[r2SCAN+D4] La2Ga2Se (No. 166): cell volume (hexagonal axes) = 384.9 Å³, number of formula units Z = 3
[vdW-DF3-opt1] CsBr3 (R-3m): cell volume (hexagonal axes, Z = 3) = 420.4 Å³, volume per atom = 35.03 Å³
[AM05] TaV3C4 (No. 221): cell volume = 75.17 Å³, number of formula units Z = 1, volume per atom = 9.397 Å³
[EAM (force field)] NiCu4Al2 (No. 160): cell volume (hexagonal axes) = 275.8 Å³, number of formula units Z = 3
[PBEsol] AlPTe3Se (No. 1): cell volume (Z = 1) = 178.0 Å³, volume per atom = 29.66 Å³
[r2SCAN] Na2Tl5Bi (No. 139): cell volume (Z = 2) = 459.0 Å³, volume per atom = 28.69 Å³
[PBEsol] Li2AlBS4 (I-4): cell volume = 274.1 Å³, number of atoms in the cell = 16
[PET-OMAD-S (machine-learned potential)] KBeSb (No. 187): cell volume = 80.86 Å³, number of formula units Z = 1
[r2SCAN] Sc4PS2 (No. 63): cell volume (Z = 4) = 523.3 Å³
[PBEsol] VGeSi (I4mm): cell volume = 80.26 Å³, number of atoms in the cell = 6
[r2SCAN] TlAuF4 (No. 144): cell volume (Z = 3) = 334.3 Å³, volume per atom = 18.57 Å³
[r2SCAN+U+rVV10] Fe2Ge2O3Cl8 (No. 147): cell volume = 411.1 Å³, number of formula units Z = 1, volume per atom = 27.41 Å³